DFT results

* PtMo₆Ge (Pm3̄): r2SCAN number of 4d electrons per molybdenum atom in filled states 5.2, centroid of the occupied Mo 4d PDOS (EF = 0) -2.80 eV, number of 5d electrons per platinum atom in filled states 8.7, centroid of the occupied Pt 5d PDOS (EF = 0) -4.48 eV, number of 4s electrons per germanium atom in filled states 1.2, centroid of the occupied Ge 4s PDOS (EF = 0) -10.08 eV